Simulation summary

GaAl3BP5 in R3m by PBEsol (remark: doubtful) → static k value 11.3
FeNi$_{3}$ (111) (Pm$\bar{3}$m)/Ge$_{4}$As$_{2}$Te$_{7}$ (0001) (R$\bar{3}$m) interface by r2SCAN+rVV10 → shortest interfacial contact distance 2.57 angstrom, dipole potential step across the interface 0.87 eV